First-principles data

[DFT (r2SCAN)] CaLaNi (Cmcm): cell volume (Z = 4) = 353.9 Å³, volume per atom = 29.49 Å³
[BEEF-vdW] rhombohedral CdGaAsS (R3m): cell volume V (hexagonal axes, 12 atoms) = 302.9 Å³
[DFT-LDA] hexagonal Be3As2 (P6_3/mmc): unit cell volume = 146.7 Å³, number of formula units Z = 2
[DFT (r2SCAN)] cubic Tb16GaP15 (Im-3m): volume of the conventional unit cell (Z = 2) = 1486 Å³